Crystal	Space group	Functional	Result
Sc3YLa4Se8	R-3m, #166	r2SCAN meta-GGA	resistivity times mean free path along worst axis 15.9 ×10⁻¹⁶ Ω m²
Mg4Al5	P63/mmc	r2SCAN meta-GGA	resistivity times mean free path along worst axis 17.7 ×10⁻¹⁶ Ω m²
Ag3Sc5	P6_3/mcm, #193	r2SCAN meta-GGA	resistivity times mean free path along worst axis 23.2 ×10⁻¹⁶ Ω m²
Zn3Mn2Ti4C3	C2/c, #15	r2SCAN meta-GGA	resistivity times mean free path along worst axis 63.8 ×10⁻¹⁶ Ω m²; spin polarisation of current -24 %
GaTi4P	P4/mcc, #124	r2SCAN meta-GGA	resistivity times mean free path along worst axis 31.2 ×10⁻¹⁶ Ω m²
Y4AsTe3	Cmmm	r2SCAN+rVV10	resistivity times mean free path along worst axis 31.5 ×10⁻¹⁶ Ω m²
NbHfC	Pmn2_1, #31	r2SCAN meta-GGA	resistivity times mean free path along worst axis 35.1 ×10⁻¹⁶ Ω m²
Zn2Pt9Nb	P4/mmm, #123	r2SCAN meta-GGA	resistivity times mean free path along worst axis 17.6 ×10⁻¹⁶ Ω m²
Au10AgBa	Pmmm, #47	r2SCAN meta-GGA	resistivity times mean free path along worst axis 25.6 ×10⁻¹⁶ Ω m²
Pt3SrSi2	P6_3/mmc, #194	r2SCAN meta-GGA	resistivity times mean free path along worst axis 113 ×10⁻¹⁶ Ω m²
Sc6FeGa2	P-62m	r2SCAN meta-GGA	resistivity times mean free path along worst axis 72.7 ×10⁻¹⁶ Ω m²; spin polarisation of current -13 %
AlZn3Ca3	Cmcm, #63	r2SCAN meta-GGA	resistivity times mean free path along worst axis 41.1 ×10⁻¹⁶ Ω m²